Calculated properties

## Cs3SrSn2Cl9 (space group P-3m1)
r²SCAN+rVV10 shifted to the HSE06 gap results
absorption threshold for vertical transitions at α = 1 μm⁻¹: 3.15 eV
computed absorption onset energy minus bandgap: 0.09 eV
absorption threshold for vertical transitions at α = 10 μm⁻¹: 3.45 eV
absorption coefficient at 589 nm from direct transitions: 0.00 per μm
photovoltaic efficiency limit of a 0.5 μm film from direct optical transitions: 3.2 %

## RbLi2SbI6 (space group R-3)
r²SCAN+rVV10 shifted to the HSE06 gap results
absorption threshold for vertical transitions at α = 1 μm⁻¹: 3.36 eV
computed absorption onset energy minus bandgap: 0.08 eV
absorption threshold for vertical transitions at α = 10 μm⁻¹: 3.37 eV
absorption coefficient at 589 nm from direct transitions: 0.00 per μm
photovoltaic efficiency limit of a 0.5 μm film from direct optical transitions: 1.9 %